cubic perovskite SrFeO3 in Pm-3m | r²SCAN+SOC | total magnetic moment: 3.88 μB per formula unit
gadolinium orthogallate in #167 | HSE06 (remark: other calculations of this phase find no net moment) | total magnetic moment: 7.0 μB per formula unit
MgRhBi in P42/mnm | r²SCAN+rVV10 | total magnetic moment: 0.00 μB per formula unit
CdMn2Y in #160 | AM05 (remark: doubtful: a missing or small moment may come from starting with too little spin, or none) | total magnetic moment: 0.00 μB per formula unit
BiFMo in #187 | rev-vdW-DF2 (remark: another spin order may be lower) | total magnetic moment: 1.05 μB per formula unit
WS in P63/m | r²SCAN+D4 | total magnetic moment: 0.00 μB per formula unit
Fe2Ni5PdPt4 in #25 | LDA (remark: another spin order may be lower) | total magnetic moment: 10.49 μB per formula unit
copper zirconate in #62 | r2SCAN | total magnetic moment: 0.00 μB per formula unit
BS2Ta2 in #164 | PBE | total magnetic moment: 0.00 μB per formula unit
FeRe4Si3 in #140 | r²SCAN+SOC (remark: another spin order may be lower) | total magnetic moment: 2.08 μB per formula unit
Ba3O5Ti in #130 | r2SCAN | total magnetic moment: 0.00 μB per formula unit
Ca2Hg7 in P-3m1 | r2SCAN | total magnetic moment: 0.00 μB per formula unit
Ba3O33P6ReTa5 in #1 | r2SCAN (remark: the magnetic order is undecided) | total magnetic moment: 2.00 μB per formula unit
F6Rb2Ru in #164 | mBEEF (remark: other calculations of this phase find no net moment) | total magnetic moment: 2.00 μB per formula unit
FePt9 in #187 | PBE (remark: another spin order may be lower) | total magnetic moment: 3.76 μB per formula unit
AsMnOSc in #129 | optB88-vdW (remark: other calculations of this phase find no net moment) | total magnetic moment: 1.60 μB per formula unit
Mn6Si5 in #72 | r2SCAN | total magnetic moment: 15.03 μB per formula unit
tripotassium tetrathiovanadate in #217 | r2SCAN | total magnetic moment: 0.00 μB per formula unit
H2PtSr2 in #164 | r2SCAN | total magnetic moment: 0.00 μB per formula unit
Mn3PdP2 in Pmc21 | r2SCAN | total magnetic moment: 5.02 μB per formula unit
AlH6LiNa2 in #225 | HSE06 | total magnetic moment: 0.00 μB per formula unit
GaO18Ti36 in #156 | r2SCAN (remark: the magnetic order is undecided) | total magnetic moment: 0.03 μB per formula unit
Li2CdMnF6 in R3 | r²SCAN+U | total magnetic moment: 5.0 μB per formula unit
IrNiZr in #194 | r2SCAN | total magnetic moment: 0.00 μB per formula unit
BaOSeZn in #186 | r2SCAN | total magnetic moment: 0.00 μB per formula unit
HfC2O5 in P-1 | r²SCAN+rVV10 | total magnetic moment: 0.00 μB per formula unit
gamma-lithium iron dioxide | PBEsol (remark: other calculations of this phase find no net moment) | total magnetic moment: 2.95 μB per formula unit
dicalcium manganate in #55 | r2SCAN (remark: other calculations of this phase find no net moment) | total magnetic moment: 3.00 μB per formula unit
NbSn2 in Fddd | r2SCAN | total magnetic moment: 0.00 μB per formula unit
Au2Rb2Te4U in #12 | r²SCAN+rVV10 | total magnetic moment: 0.00 μB per formula unit
Fe2MnNi2Pd in #99 | r2SCAN (remark: another spin order may be lower) | total magnetic moment: 11.65 μB per formula unit
PtRuP8F24 in R3m | HSE06+D3 | total magnetic moment: 0.00 μB per formula unit